Computed values

Within DFT-r2SCAN, Ga<sub>5</sub>Ru<sub>3</sub>Sm<sub>2</sub> (space group Ibam, No. 72) is found to have a unit cell volume of 723.2 Å³ and a number of formula units Z of 4.
Within DFT-r2SCAN, NiZr<sub>6</sub>Ge<sub>2</sub> (space group P-62m, No. 189) is found to have a unit cell volume (Z = 1) of 177.3 Å³ and a volume per atom of 19.70 Å³.